Computed values

We ran r2SCAN on ScHfZr6 (#38) and found that its volume of the unit cell (16 atoms) is 374.2 Å³.

We ran r2SCAN on Lu3YB4 (#166) and found that its unit-cell volume (hexagonal axes) is 374.6 Å³ and its number of atoms in the cell is 24.

When Ti3MoC3N (#160) is calculated with PET-OMat-S (machine-learned potential), the unit-cell volume (hexagonal axes, Z = 3) is 242.2 Å³.

We ran r2SCAN on K2TiTe3O12 (#166) and found that its conventional cell volume (hexagonal axes, 54 atoms) is 773.8 Å³.

When Ca3Ir4Ge13 (#223) is calculated with r2SCAN, the conventional cell volume is 739.6 Å³ and the number of formula units Z is 2.

We ran LDA on IrNiSi4 (C2/m) and found that its unit cell volume (12 atoms) is 168.3 Å³.

When K2LiGaF6 (#225) is calculated with optPBE-vdW, the volume of the unit cell (Z = 4) is 522.1 Å³ and the volume per atom is 13.05 Å³.

When Ga7P5As2 (#160) is calculated with HSE06, the unit cell volume (hexagonal axes) is 886.2 Å³ and the number of atoms in the cell is 42.

When TiVCN (P4/mmm) is calculated with PET-OMat-S (machine-learned potential), the cell volume is 37.72 Å³, the number of atoms in the cell is 4 and the volume per atom is 9.430 Å³.

When Ga5AlAs6 (#8) is calculated with CHGNet 0.3.0 (machine-learned potential), the volume of the conventional unit cell (Z = 2) is 570.8 Å³.

We ran MACE-MPA-0+D3(BJ) (machine-learned potential) on AgReO4 (#110) and found that its unit-cell volume (Z = 16) is 1698 Å³ and its volume per atom is 17.68 Å³.

When Co2Ag2Cu (#12) is calculated with PET-OMat-S (machine-learned potential), the cell volume (10 atoms) is 139.8 Å³.